sodium cobalt tantalum oxide NaCoTaO4 [#1] | r²SCAN+U (remark: the magnetic order is undecided) | magnetic moment: 1.00 μB/formula unit
L21 GaMnNi2 | revPBE | magnetic moment: 4.21 μB/formula unit
NaIn7V7O28(ClO4) [P1] | r²SCANh | magnetic moment: 0.00 μB/formula unit
zirconium titanium ruthenium nitride ZrTiRu2N4 [#47] | MVS (remark: another spin order may be lower) | magnetic moment: 1.27 μB/formula unit
Sr-Rh-Pb compound Sr3Rh4Pb4 [#139] | PBE | magnetic moment: 0.00 μB/formula unit
MnOSe [Pnma] | r²SCAN+rVV10 | magnetic moment: 0.00 μB/formula unit
Sc2Ti2O7 [C2/m] | PBE0 | magnetic moment: 0.00 μB/formula unit
LaEuIn4 [P63/mmc] | r2SCAN | magnetic moment: 7.36 μB/formula unit